DFT results

| Crystal | Space group | Method | Energy above the convex hull [meV atom⁻¹] | E_coh [eV atom⁻¹] | Total DOS at the Fermi energy [per eV per atom] | Band-structure Sommerfeld coefficient γ_band [mJ/(mol K²)] | ρ [g/cc] | Formation energy per atom including spin-orbit coupling [eV atom⁻¹] |
|---|---|---|---|---|---|---|---|---|
| Y6Ru5Au | Immm | DFT (r2SCAN) | 17 | 5.39 | 0.51 | 14.4 | 8.53 | -0.426 |